Computed values

intermetallic LaRh2Bi2 (P4/nmm) by DFT (r2SCAN) → n(La 5d) per atom summed over filled states 2.0, La 5d-band center vs. EF (occupied states) -2.21 eV, n(La 4f) per atom summed over filled states 0.2, La 4f-band center vs. EF (occupied states) -1.57 eV, n(Rh 4d) per atom summed over filled states 8.5, Rh 4d-band center vs. EF (occupied states) -2.37 eV
ordered SrRh2Sn0.5Ge1.5 (P-4m2) by DFT (r2SCAN) → n(Rh 4d) per atom summed over filled states 8.5, Rh 4d-band center vs. EF (occupied states) -2.68 eV, n(Sn 5s) per atom summed over filled states 1.4, Sn 5s-band center vs. EF (occupied states) -7.91 eV, n(Sn 5p) per atom summed over filled states 2.7, Sn 5p-band center vs. EF (occupied states) -3.41 eV
BaAu2GeTe2Se2 (C2) by r2SCAN+rVV10 → n(Ge 4p) per atom summed over filled states 2.3, n(Te 5s) per atom summed over filled states 1.8, occupied Te 5s band centre relative to the VBM -11.43 eV, n(Te 5p) per atom summed over filled states 4.5, occupied Te 5p band centre relative to the VBM -2.90 eV, n(Se 4p) per atom summed over filled states 4.7
ZrCo5P2 (Immm) by DFT (r2SCAN) → n(Zr 4d) per atom summed over filled states 3.1, Zr 4d-band center vs. EF (occupied states) -2.90 eV, n(Co 3d) per atom summed over filled states 7.9, Co 3d-band center vs. EF (occupied states) -2.06 eV, n(P 3p) per atom summed over filled states 3.7, P 3p-band center vs. EF (occupied states) -5.71 eV